First-principles data

[LDA] baddeleyite-type TiO2 (No. 14): unit cell volume (Z = 4) = 111.1 Å³, volume per atom = 9.260 Å³
[rev-vdW-DF2] LaSbS2Br2 (P21/c): unit cell volume = 1341 Å³, number of atoms in the cell = 48
[PBE] In (No. 139): unit cell volume = 54.53 Å³, number of atoms in the cell = 2
[PBE] CsCl-type RbI (No. 221): unit cell volume = 90.27 Å³, number of formula units Z = 1
[PET-OMat-S (machine-learned potential)] TiV3Mo8 (P-4m2): unit cell volume = 197.2 Å³, number of atoms in the cell = 12
[LDA+U] SnZnO3 (No. 155): unit cell volume (hexagonal axes, 30 atoms) = 331.5 Å³, volume per atom = 11.05 Å³
[SevenNet-0 (machine-learned potential)] AlGaZnS4 (No. 82): unit cell volume = 301.8 Å³, number of atoms in the cell = 14
[r2SCAN+rVV10] SnS (No. 186): unit cell volume = 108.6 Å³, number of atoms in the cell = 4
[r²SCAN] Bi6PbO12 (No. 2): unit cell volume (Z = 2) = 587.1 Å³, volume per atom = 15.45 Å³
[r2SCAN+rVV10] KCsO (No. 216): unit cell volume (12 atoms) = 305.4 Å³
[PBEsol] GaInSSe (No. 10): unit cell volume = 187.1 Å³, number of formula units Z = 2
[PBEsol] PtZnCa2N (No. 123): unit cell volume = 88.21 Å³, number of atoms in the cell = 5
[HSE06] NiPt4La (No. 191): unit cell volume = 211.5 Å³, number of formula units Z = 2, volume per atom = 17.62 Å³
[MS2] GaNaCs2F6 (No. 225): unit cell volume = 669.6 Å³, number of atoms in the cell = 40
[HSEsol] Sr2AsCl (No. 166): unit cell volume (hexagonal axes) = 363.8 Å³, number of atoms in the cell = 12, volume per atom = 30.32 Å³
[r2SCAN0] antifluorite Li2Se: unit cell volume (12 atoms) = 212.6 Å³
[EAM (force field)] L12 PtCo3: unit cell volume (4 atoms) = 47.45 Å³
[PBEsol] ordered Cd0.5Zn0.5S (No. 156): unit cell volume = 175.4 Å³, number of atoms in the cell = 8
[r²SCAN] C15 Pt2La: unit cell volume = 478.9 Å³, number of formula units Z = 8, volume per atom = 19.95 Å³
[PET-OMat-S (machine-learned potential)] AuCuInGaTeSe3 (P1): unit cell volume = 214.9 Å³, number of atoms in the cell = 8
[PET-MAD-S 1.6 (machine-learned potential)] B3P2Sb (No. 115): unit cell volume (12 atoms) = 163.5 Å³, volume per atom = 13.63 Å³
[HSE06] Rb2AuCl (Cmcm): unit cell volume = 608.2 Å³, number of atoms in the cell = 16
[LDA] GaB2NSb2 (No. 156): unit cell volume = 93.62 Å³, number of formula units Z = 1, volume per atom = 15.60 Å³
[HISS] Zn3Cr (No. 139): unit cell volume = 243.7 Å³, number of formula units Z = 4, volume per atom = 15.23 Å³
[r²SCAN] Pd3PtAu2In6 (Immm): unit cell volume (24 atoms) = 438.8 Å³, volume per atom = 18.28 Å³
[HSE06+D3] Sc4TeSe3Cl4 (No. 42): unit cell volume (48 atoms) = 1263 Å³
[r2SCAN+D3(BJ)] Zn3BeSe4 (No. 215): unit cell volume = 167.2 Å³, number of formula units Z = 1, volume per atom = 20.90 Å³
[r²SCAN] Ca2RhAuN (P4/mmm): unit cell volume (5 atoms) = 94.50 Å³
[SCAN+rVV10] Ga6AuAgTi8 (No. 139) (remark: doubtful: the cell may not be fully relaxed): unit cell volume = 494.0 Å³, number of atoms in the cell = 32
[r²SCAN] Ta3N5 (No. 63): unit cell volume (32 atoms) = 409.3 Å³, volume per atom = 12.79 Å³
[r2SCAN+rVV10] Na4AgAlTe4 (Pbca): unit cell volume (80 atoms) = 2560 Å³
[optB86b-vdW] CsCl-type FeTi: unit cell volume (Z = 1) = 25.16 Å³